{"formula": "BaSb2F12", "sg": "P-1", "case": "self-trapped electron", "xc": "r2SCAN+rVV10", "E_trap [eV]": 1.30, "energy level below the conduction band minimum [eV]": 3.39, "strain energy of the distorted lattice [eV]": 2.09, "activation energy for hopping [eV]": 0.72}
{"formula": "NaInSnS4", "sg": "I-4", "case": "self-trapped hole", "xc": "r2SCAN+rVV10", "E_trap [eV]": 0.33, "E_t − E_v [eV]": 1.01, "strain energy of the distorted lattice [eV]": 0.68, "activation energy for hopping [eV]": 0.14}
{"formula": "Mg2SeS", "sg": "R-3m", "case": "self-trapped electron", "xc": "r2SCAN", "remark": "no self-trapped carrier was found", "E_trap [eV]": 0.00}
{"formula": "monoclinic Ge(SO3)2", "sg": "P2_1/c", "case": "electron trapped by its own lattice distortion", "xc": "r2SCAN", "E_trap [eV]": 0.48, "energy level below the conduction band minimum [eV]": 2.18, "strain energy of the distorted lattice [eV]": 1.70, "activation energy for hopping [eV]": 0.41}
{"formula": "tilasite (CaMg(AsO4)F)", "case": "electron trapped by its own lattice distortion", "xc": "r2SCAN", "E_trap [eV]": 0.97, "energy level below the conduction band minimum [eV]": 3.48, "strain energy of the distorted lattice [eV]": 2.51, "activation energy for hopping [eV]": 0.97}
{"formula": "rhombohedral ScInSe2", "sg": "R3m", "case": "self-trapped hole polaron", "xc": "r2SCAN+rVV10", "remark": "no self-trapped carrier was found", "E_trap [eV]": 0.00}
{"formula": "monoclinic SrTeSe2", "sg": "Pm", "case": "self-trapped hole polaron", "xc": "r2SCAN+rVV10", "remark": "no self-trapped carrier was found", "E_trap [eV]": 0.00}
{"formula": "celestine (SrSO4)", "sg": "Pnma", "case": "self-trapped hole", "xc": "r2SCAN", "E_trap [eV]": 1.08, "E_t − E_v [eV]": 2.74, "strain energy of the distorted lattice [eV]": 1.66}
{"formula": "CaBi2O4", "sg": "C2/m", "case": "self-trapped hole", "xc": "r2SCAN", "E_trap [eV]": 0.43, "E_t − E_v [eV]": 1.22, "strain energy of the distorted lattice [eV]": 0.79, "activation energy for hopping [eV]": 0.06}
{"formula": "orthorhombic KNa2YSi6O15", "sg": "Imma", "case": "self-trapped hole polaron", "xc": "r2SCAN", "E_trap [eV]": 1.08, "E_t − E_v [eV]": 2.73, "strain energy of the distorted lattice [eV]": 1.65, "activation energy for hopping [eV]": 0.48}
{"formula": "hexagonal calcium hydroxide chloride (Ca(OH)Cl)", "sg": "P6_3mc", "case": "self-trapped hole polaron", "xc": "r2SCAN", "E_trap [eV]": 0.86, "E_t − E_v [eV]": 2.78, "strain energy of the distorted lattice [eV]": 1.92}
{"formula": "AgAl3As2Te2", "sg": "P-4m2", "case": "self-trapped electron", "xc": "r2SCAN+rVV10", "remark": "no self-trapped carrier was found", "E_trap [eV]": 0.00}
{"formula": "orthorhombic Rb2PbO3", "sg": "Pnma", "case": "self-trapped hole polaron", "xc": "r2SCAN", "E_trap [eV]": 0.69, "E_t − E_v [eV]": 1.63, "strain energy of the distorted lattice [eV]": 0.94, "activation energy for hopping [eV]": 0.19}
{"formula": "monoclinic NaBS2O8", "sg": "P2/c", "case": "self-trapped hole polaron", "xc": "r2SCAN", "E_trap [eV]": 1.14, "E_t − E_v [eV]": 2.77, "strain energy of the distorted lattice [eV]": 1.63}
{"formula": "BeTe", "sg": "F-43m", "case": "self-trapped electron", "xc": "r2SCAN", "remark": "no self-trapped carrier was found", "E_trap [eV]": 0.00}
{"formula": "rhombohedral silver(I) orthoborate (Ag3BO3)", "sg": "R-3c", "case": "electron trapped by its own lattice distortion", "xc": "r2SCAN", "remark": "no self-trapped carrier was found", "E_trap [eV]": 0.00}
{"formula": "orthorhombic Ba2In5P5", "sg": "Pnma", "case": "self-trapped hole polaron", "xc": "r2SCAN+rVV10", "remark": "no self-trapped carrier was found", "E_trap [eV]": 0.00}
{"formula": "rhombohedral ZnAlAsS", "sg": "R3m", "case": "self-trapped hole polaron", "xc": "r2SCAN", "remark": "no self-trapped carrier was found", "E_trap [eV]": 0.00}
{"formula": "rhombohedral RbZn2(BO3)Cl2", "sg": "R32", "case": "electron trapped by its own lattice distortion", "xc": "r2SCAN", "remark": "no self-trapped carrier was found", "E_trap [eV]": 0.00}
{"formula": "titanite-type CaAlTaO5", "case": "self-trapped hole polaron", "xc": "r2SCAN", "E_trap [eV]": 1.01, "E_t − E_v [eV]": 2.64, "strain energy of the distorted lattice [eV]": 1.63}
{"formula": "monoclinic Al4(P2S6)3", "sg": "C2", "case": "electron trapped by its own lattice distortion", "xc": "r2SCAN+rVV10", "E_trap [eV]": 0.44, "energy level below the conduction band minimum [eV]": 1.44, "strain energy of the distorted lattice [eV]": 1.00, "activation energy for hopping [eV]": 0.40}
{"formula": "minrecordite (CaZn(CO3)2)", "case": "electron trapped by its own lattice distortion", "xc": "r2SCAN", "E_trap [eV]": 0.84, "energy level below the conduction band minimum [eV]": 3.11, "strain energy of the distorted lattice [eV]": 2.27, "activation energy for hopping [eV]": 0.55}
{"formula": "tetragonal Mg3CdTe4", "sg": "P-4m2", "case": "self-trapped hole polaron", "xc": "r2SCAN+rVV10", "remark": "no self-trapped carrier was found", "E_trap [eV]": 0.00}
{"formula": "monoclinic CdZnTe2", "sg": "Cm", "case": "electron trapped by its own lattice distortion", "xc": "r2SCAN+rVV10", "remark": "no self-trapped carrier was found", "E_trap [eV]": 0.00}
{"formula": "tetragonal Cu2BeSiTe4", "sg": "I-42m", "case": "self-trapped hole polaron", "xc": "r2SCAN+rVV10", "remark": "no self-trapped carrier was found", "E_trap [eV]": 0.00}
{"formula": "MgNb2O6", "sg": "Pbcn", "case": "self-trapped electron", "xc": "r2SCAN", "E_trap [eV]": 0.65, "energy level below the conduction band minimum [eV]": 1.59, "strain energy of the distorted lattice [eV]": 0.94, "activation energy for hopping [eV]": 0.19}
{"formula": "monoclinic CsSbPo2", "sg": "P2_1/c", "case": "self-trapped hole polaron", "xc": "r2SCAN+rVV10", "remark": "no self-trapped carrier was found", "E_trap [eV]": 0.00}
{"formula": "tetragonal BaMo4O8(PO4)2", "sg": "I-42m", "case": "self-trapped hole polaron", "xc": "r2SCAN", "E_trap [eV]": 0.81, "E_t − E_v [eV]": 1.81, "strain energy of the distorted lattice [eV]": 1.00}
{"formula": "orthorhombic magnesium ditantalate (MgTa2O6)", "sg": "Pbcn", "case": "self-trapped hole polaron", "xc": "r2SCAN", "E_trap [eV]": 0.69, "E_t − E_v [eV]": 1.99, "strain energy of the distorted lattice [eV]": 1.30, "activation energy for hopping [eV]": 0.32}
{"formula": "orthorhombic Na2PdO2", "sg": "Immm", "case": "electron trapped by its own lattice distortion", "xc": "r2SCAN", "E_trap [eV]": 0.49, "energy level below the conduction band minimum [eV]": 1.38, "strain energy of the distorted lattice [eV]": 0.89, "activation energy for hopping [eV]": 0.24}
{"formula": "MgGeP2", "sg": "I-42d", "case": "self-trapped hole", "xc": "r2SCAN", "remark": "no self-trapped carrier was found", "E_trap [eV]": 0.00}
{"formula": "β-magnesium molybdate", "case": "self-trapped hole polaron", "xc": "r2SCAN", "E_trap [eV]": 0.75, "E_t − E_v [eV]": 2.33, "strain energy of the distorted lattice [eV]": 1.58, "activation energy for hopping [eV]": 0.40}